HSE06 with spin-orbit coupling where it matters, at 300 K predicts that Ca₂LaRuO₆ (space group #7) (remark: without spin-orbit coupling) has a hole density-of-states effective mass (HSE06) of 4.61 m_e.
HSE06 gives Ga3AlN4 (space group Pm) a hole density-of-states effective mass (HSE06) of 1.77 m_e, a hole Fermi surface complexity factor (HSE06) of 1.4, a mh* in the lightest direction (HSE06) of 1.00 m_e, a HSE06 hole effective mass along the heaviest direction of 2.05 m_e, a HSE06 minimum direct VB1–VB2 splitting near the VBM of 0.00 eV and an assured valence-band Fermi surface complexity factor Nv*K* from HSE06 of 1.4.
HSE06 with spin-orbit coupling where it matters, at 300 K predicts that B6P (space group R-3m) has a hole density-of-states effective mass (HSE06) of 0.64 m_e.